Computed values

Compound & Symmetry & Case & Functional & Result \\
\hline
Na$_{2}$TcF$_{7}$ & C2/c, monoclinic & - & r2SCAN & magnetization M 0.0 μB/atom \\
NiBr2 & R-3m & at 300 K & r2SCAN+U+rVV10 & a-axis lattice thermal conductivity of a single 100 nm grain 7.7 W/m-K; lattice contribution to the thermal conductivity along b within one grain of size 100 nm 7.7 W/m-K; lattice thermal conductivity along the c axis within a single 100 nm grain 0.64 W/m-K \\
BaAg$_{2}$Cl$_{8}$ & I422, tetragonal & - & r2SCAN+rVV10 & atomic volume 28 A^3/atom \\
Mn3FeO4 & I-42m & temperature: 300 & PET-OMat, anharmonic (SCPH), on a structure that the potential relaxed and DFT didn't & lattice anharmonicity σ at 300 K (SCPH with a machine-learned force field, zero-point effects omitted) 0.32 \\
trigonal BaSi2 & P-3m1 & at 1 GPa & PBEsol+SOC & average DOS within approximately ±0.2 eV of the Fermi level 0.341 states/eV per atom; average electron speed at the Fermi level 5.589 10⁵ m/s \\
Ca$_{3}$Cu$_{7}$Al$_{2}$ & R$\bar{3}$m, rhombohedral & - & r2SCAN & imaginary part of the interband dielectric function at 0.5 eV 181; imaginary part of the interband dielectric function at 0.75 eV 79; imaginary part of the interband dielectric function at 1 eV 34; imaginary part of the interband dielectric function at 1.25 eV 25; imaginary part of the interband dielectric function at 1.5 eV 16; imaginary part of the interband dielectric function at 2 eV 10 \\
HfV2O6 & Pmn21 & - & r2SCAN+U & B$_{0}$ 223 GPa \\
WMoS$_{4}$ & Cmm2, orthorhombic & $\mathrm{Ni_{W}}$, in the growth environment that most promotes this defect & r2SCAN+rVV10 with HSE06 band edges & midgap formation energy 2.62 eV \\